Calculations on a fcc Pd(111)/chalcopyrite CuAlTe$_{2}$(110) junction with r²SCAN+rVV10 (remark: this method failed a lab check: work of separation) yield a work of separation (WoS) of 2.12 J m-2.
With r²SCAN+rVV10, we obtain for Pnma YScO3(100) on Pnnm InS(100) a work of separation (WoS) of 0.57 J m-2, a closest atomic contact across the interface of 2.22 Å and an interface dipole Δ of -1.27 eV.
Calculations on a cubic RuS$_{2}$(100)/rhombohedral Cs$_{2}$O(10$\bar{1}$4) junction with r²SCAN+rVV10 yield a work of separation (WoS) of 0.475 J m-2, a closest atomic contact across the interface of 3.38 Å and an interface dipole Δ of 2.34 eV.
With r²SCAN+rVV10, we obtain for F-43m AlAs(110) on Pm-3m SrTiO3(110) a work of separation (WoS) of 1.67 J m-2, a closest atomic contact across the interface of 1.82 Å and an interface dipole Δ of 1.64 eV.
Calculations on an antifluorite Li$_{2}$O(111)/monoclinic ScAl$_{3}$N$_{4}$(010) [wurtzite (11-20)] junction with r²SCAN+rVV10 yield a work of separation (WoS) of 1.26 J m-2, a closest atomic contact across the interface of 1.80 Å and an interface dipole Δ of -1.61 eV.
With r²SCAN+rVV10, we obtain for a hexagonal WC(10$\bar{1}$1)/cubic Mg$_{2}$Ge(111) junction (remark: this method failed a lab check: work of separation) a work of separation (WoS) of 2.60 J m-2.
Calculations on a monoclinic TaSb$_{2}$(001)/α-Pt$_{2}$Si(101) junction with r²SCAN+rVV10 yield a work of separation (WoS) of 3.01 J m-2, a closest atomic contact across the interface of 2.58 Å and a Φ(TaSb$_{2}$) − Φ(Pt$_{2}$Si) of -1.28 eV.
With r²SCAN+rVV10, we obtain for a FeB-type ZrGe(110)/cubic LiBr(100) junction (remark: this method failed a lab check: work of separation) a work of separation (WoS) of 0.42 J m-2.
With r²SCAN+rVV10, we obtain for Pt(001) bonded to anti-anatase-type Mo$_{2}$N(101) (remark: this method failed its lab check) an interfacial cleavage energy of 3.94 J m-2, a metal–substrate work of adhesion W$_{a}$ (not exceeding 2σ_metal) of 3.94 J m-2 and a wetting angle of 55 °.
With r²SCAN+rVV10, we obtain for a fcc Cu(100)/cubic ScSb(100) junction a work of separation (WoS) of 1.93 J m-2, a closest atomic contact across the interface of 2.53 Å and a Φ(Cu) − Φ(ScSb) of 0.257 eV.
With r²SCAN+rVV10, we obtain for a tetragonal ThOTe(001)/trigonal BaZnO$_{2}$(01$\bar{1}$2) junction a work of separation (WoS) of 1.06 J m-2, a closest atomic contact across the interface of 2.20 Å and an interface dipole Δ of 2.16 eV.
Calculations on a B2 TbMg(110)/orthorhombic MoP$_{2}$(010) junction with r²SCAN+rVV10 yield a work of separation (WoS) of 2.70 J m-2, a closest atomic contact across the interface of 2.47 Å and a Φ(TbMg) − Φ(MoP$_{2}$) of -1.22 eV.